First-principles data

- terbium monosulfide (TbS) (Fm$\bar{3}$m): r²SCAN mean atoms-in-molecules (AIM) charge on Tb 1.64 e, mean atoms-in-molecules (AIM) charge on S -1.64 e
- Ca$_{2}$MoO$_{6}$Y (C2/m): r2SCAN+U mean atoms-in-molecules (AIM) charge on Ca 1.60 e, mean atoms-in-molecules (AIM) charge on Y 2.20 e, mean atoms-in-molecules (AIM) charge on Mo 2.68 e, mean atoms-in-molecules (AIM) charge on O -1.35 e
- Cu$_{7}$Ge$_{3}$ (C2/m): r²SCAN mean atoms-in-molecules (AIM) charge on Cu 0.05 e, mean atoms-in-molecules (AIM) charge on Ge -0.11 e
- C$_{5}$H$_{16}$ClN$_{2}$O$_{4}$PPd (P$\bar{1}$): r2SCAN+rVV10 mean atoms-in-molecules (AIM) charge on N -1.04 e, mean atoms-in-molecules (AIM) charge on H 0.24 e, mean atoms-in-molecules (AIM) charge on Pd 0.74 e, mean atoms-in-molecules (AIM) charge on C 0.05 e, mean atoms-in-molecules (AIM) charge on P 3.60 e, mean atoms-in-molecules (AIM) charge on O -1.42 e